r2SCAN run on Y3Ni2 (Cmmm) finished: volume-normalised absorption cross-section of a small spherical particle in water over 400–700 nm = 19 μm²/μm³, volume-normalised absorption cross-section of a small spherical particle in water over 700–1350 nm = 5.8 μm²/μm³
r2SCAN run on Sc3HfGeSi7 (Pmm2) finished: volume-normalised absorption cross-section of a small spherical particle in water over 400–700 nm = 13 μm²/μm³, volume-normalised absorption cross-section of a small spherical particle in water over 700–1350 nm = 5.2 μm²/μm³
r2SCAN run on Sc2TiNbN4 (P2/m) finished: volume-normalised absorption cross-section of a small spherical particle in water over 400–700 nm = 39 μm²/μm³, volume-normalised absorption cross-section of a small spherical particle in water over 700–1350 nm = 5.0 μm²/μm³
r2SCAN run on AgIn2Ga2 (Ibam) finished: volume-normalised absorption cross-section of a small spherical particle in water over 400–700 nm = 7.8 μm²/μm³, volume-normalised absorption cross-section of a small spherical particle in water over 700–1350 nm = 1.9 μm²/μm³
r2SCAN run on Ti2TaPt5 (Ibam) finished: volume-normalised absorption cross-section of a small spherical particle in water over 400–700 nm = 8.6 μm²/μm³, volume-normalised absorption cross-section of a small spherical particle in water over 700–1350 nm = 4.1 μm²/μm³
r2SCAN+rVV10 run on La6TeBr8 (R-3) finished: volume-normalised absorption cross-section of a small spherical particle in water over 400–700 nm = 40 μm²/μm³, volume-normalised absorption cross-section of a small spherical particle in water over 700–1350 nm = 15 μm²/μm³
r2SCAN run on LaMgAuAl2 (Imm2) finished: volume-normalised absorption cross-section of a small spherical particle in water over 400–700 nm = 17 μm²/μm³, volume-normalised absorption cross-section of a small spherical particle in water over 700–1350 nm = 5.2 μm²/μm³
r2SCAN run on Zr2AsTe (P6_3/mmc) finished: volume-normalised absorption cross-section of a small spherical particle in water over 400–700 nm = 18 μm²/μm³, volume-normalised absorption cross-section of a small spherical particle in water over 700–1350 nm = 8.0 μm²/μm³
r2SCAN run on Sc2Mn5B4 (Fmmm) finished: volume-normalised absorption cross-section of a small spherical particle in water over 400–700 nm = 15 μm²/μm³, volume-normalised absorption cross-section of a small spherical particle in water over 700–1350 nm = 4.7 μm²/μm³
r2SCAN run on Mg4Ni2In3 (C2/m) finished: volume-normalised absorption cross-section of a small spherical particle in water over 400–700 nm = 12 μm²/μm³, volume-normalised absorption cross-section of a small spherical particle in water over 700–1350 nm = 4.9 μm²/μm³
r2SCAN run on ordered Zr0.5Ti0.5Sb0.5P0.5 (P6_3mc) finished: volume-normalised absorption cross-section of a small spherical particle in water over 400–700 nm = 12 μm²/μm³, volume-normalised absorption cross-section of a small spherical particle in water over 700–1350 nm = 5.7 μm²/μm³
r2SCAN run on Ba2Pd3CuSn4 (P-4m2) finished: volume-normalised absorption cross-section of a small spherical particle in water over 400–700 nm = 32 μm²/μm³, volume-normalised absorption cross-section of a small spherical particle in water over 700–1350 nm = 5.5 μm²/μm³
r2SCAN run on Sr2RhCuAl4 (Amm2) finished: volume-normalised absorption cross-section of a small spherical particle in water over 400–700 nm = 25 μm²/μm³, volume-normalised absorption cross-section of a small spherical particle in water over 700–1350 nm = 6.4 μm²/μm³
r2SCAN run on NaGa4 (I4/mmm) finished: volume-normalised absorption cross-section of a small spherical particle in water over 400–700 nm = 9.7 μm²/μm³, volume-normalised absorption cross-section of a small spherical particle in water over 700–1350 nm = 4.9 μm²/μm³
r2SCAN+rVV10 run on PdSbSe4 (C2/m) finished: volume-normalised absorption cross-section of a small spherical particle in water over 400–700 nm = 13 μm²/μm³, volume-normalised absorption cross-section of a small spherical particle in water over 700–1350 nm = 4.8 μm²/μm³
r2SCAN run on LaNi2GaSi (P4/nmm) finished: volume-normalised absorption cross-section of a small spherical particle in water over 400–700 nm = 22 μm²/μm³, volume-normalised absorption cross-section of a small spherical particle in water over 700–1350 nm = 6.9 μm²/μm³
r2SCAN run on YV2Ir2 (I4/mmm) finished: volume-normalised absorption cross-section of a small spherical particle in water over 400–700 nm = 13 μm²/μm³, volume-normalised absorption cross-section of a small spherical particle in water over 700–1350 nm = 5.4 μm²/μm³
r2SCAN run on V4W5Cr (P4/mmm) finished: volume-normalised absorption cross-section of a small spherical particle in water over 400–700 nm = 11 μm²/μm³, volume-normalised absorption cross-section of a small spherical particle in water over 700–1350 nm = 4.4 μm²/μm³
r2SCAN run on Mg2InGa6 (Immm) finished: volume-normalised absorption cross-section of a small spherical particle in water over 400–700 nm = 8.2 μm²/μm³, volume-normalised absorption cross-section of a small spherical particle in water over 700–1350 nm = 2.9 μm²/μm³
r2SCAN run on La5Cu2Au3Al15 (I4mm) finished: volume-normalised absorption cross-section of a small spherical particle in water over 400–700 nm = 13 μm²/μm³, volume-normalised absorption cross-section of a small spherical particle in water over 700–1350 nm = 4.5 μm²/μm³
r2SCAN+rVV10 run on ThSbTe (P4/nmm) finished: volume-normalised absorption cross-section of a small spherical particle in water over 400–700 nm = 9.1 μm²/μm³, volume-normalised absorption cross-section of a small spherical particle in water over 700–1350 nm = 11 μm²/μm³
r2SCAN run on Ce2YN3 (Immm) finished: volume-normalised absorption cross-section of a small spherical particle in water over 400–700 nm = 13 μm²/μm³, volume-normalised absorption cross-section of a small spherical particle in water over 700–1350 nm = 14 μm²/μm³
r2SCAN run on Sc2MgPd2Zn2 (C2/m) finished: volume-normalised absorption cross-section of a small spherical particle in water over 400–700 nm = 24 μm²/μm³, volume-normalised absorption cross-section of a small spherical particle in water over 700–1350 nm = 5.1 μm²/μm³
r2SCAN run on Ca3LaS4 (Cmmm) finished: volume-normalised absorption cross-section of a small spherical particle in water over 400–700 nm = 3.4 μm²/μm³, volume-normalised absorption cross-section of a small spherical particle in water over 700–1350 nm = 25 μm²/μm³